DFT results

- Zr3Rh2PdZnAl2 (Amm2): r2SCAN meta-GGA plasma energy ħω_p 3.20 eV, RMS Fermi velocity 3.75 ×10⁵ m/s, product of electrical resistivity ρ and carrier mean free path λ 19.6 ×10⁻¹⁶ Ω m², smallest principal plasma frequency 2.14 eV, maximum Drude plasma frequency 4.49 eV, product of resistivity and electron mean free path along the most favourable axis 10.6 ×10⁻¹⁶ Ω m²
- YTeF (P4/nmm, tetragonal), T/K = 300: r2SCAN+rVV10 cubic anharmonic force as a percentage of the harmonic force at classical thermal displacements 15, 100 × τ_4ph⁻¹/τ_total⁻¹ for heat-carrying modes 10, coherence contribution to lattice thermal conductivity in percent 11
- Pm-3m HoHg(100) on Fd-3m MgAl2O4(100): r2SCAN+rVV10 shortest interfacial contact distance 2.16 Å
- KLi2AgI4 (I-42m, tetragonal): r2SCAN shifted to the HSE06 gap + spin-orbit coupling real part of the refractive index at 589 nm with the electric field perpendicular to c 2.01, n (E ∥ c, λ = 589 nm) 1.94
- orthorhombic Bi2Al4O9(100) covered by cubic sodium bromide (100), coincidence cell 2: r2SCAN+rVV10 with HSE06 band edges valence band discontinuity ΔEv (positive if higher in the film) -1.39 eV, conduction band discontinuity ΔEc (positive if higher in the film) 0.0884 eV
- Sr2UO5 (P21/c): r2SCAN meta-GGA energy above the convex hull 0.0 meV/atom, cohesive energy (E_coh) 6.31 eV/atom, density 6.30 g/cm3, ΔHf (incl. SOC) -3.433 eV/atom [measured: density 6.08 g/cm³ (294.65 K), formation enthalpy -2635.6 kJ/mol (298.15 K, solution calorimetry)]
- YMnCoGe2 (I-4m2, tetragonal): r2SCAN meta-GGA average QTAIM charge of Y 1.69 e, average QTAIM charge of Mn 0.45 e, average QTAIM charge of Co -0.25 e, average QTAIM charge of Ge -0.95 e
- Y2GeO4(CO3) (P-1, triclinic), CB electrons: r2SCAN + spin-orbit coupling 300 K Seebeck coefficient when doped to 1e+18 carriers per cubic centimeter -439 μV K⁻¹, 300 K Seebeck coefficient when doped to 1e+19 carriers per cubic centimeter -246 μV K⁻¹, 300 K Seebeck coefficient when doped to 1e+20 carriers per cubic centimeter -90 μV K⁻¹, 300 K Seebeck coefficient when doped to 1e+21 carriers per cubic centimeter -44 μV K⁻¹
- Ba2CrO5 (I4mm, tetragonal): r2SCAN meta-GGA ΔEf -2.53 eV/atom
- YAl3N4 (Cm, monoclinic), point defect H_{i}, under the most favorable growth conditions for the defect: r2SCAN with HSE06 band edges (remark: further charges may be stable) ΔEf(q = +1) with the Fermi energy at the VBM -1.74 eV, ΔEf(q = -1) with the Fermi energy at the VBM 4.24 eV
- La2Pt4GeSb3 (P-4m2, tetragonal): r2SCAN meta-GGA real dielectric function ε1(633 nm) 3.8, imaginary dielectric function ε2(633 nm) 16
- Ti3Zn4Al2 (C2/m): r2SCAN meta-GGA G 88.0 GPa, E-modulus 212 GPa, Poisson's ratio 0.20, density 5.58 g/cm3, modulus of hydrostatic compression 119 GPa, universal anisotropy 0.05